Calculated properties

Zr3MnRh2 [Cmmm]; r²SCAN; first-neighbor distance r(Zr–Mn) 2.75 Å; first-neighbor distance r(Zr–Rh) 2.83 Å
SrCaPdAl [R3m]; r²SCAN+rVV10; first-neighbor distance r(Pd–Al) 2.50 Å; first-neighbor distance r(Ca–Al) 3.16 Å; first-neighbor distance r(Sr–Pd) 3.34 Å
HfAu4In [C2/m]; r²SCAN; minimum Au–Au interatomic distance 2.86 Å; first-neighbor distance r(Hf–Au) 2.86 Å; first-neighbor distance r(Au–In) 2.89 Å
Na3Li3MgI8 [R-3m]; r²SCAN+rVV10; first-neighbor distance r(Mg–I) 2.95 Å; first-neighbor distance r(Li–I) 3.00 Å; first-neighbor distance r(Na–I) 3.15 Å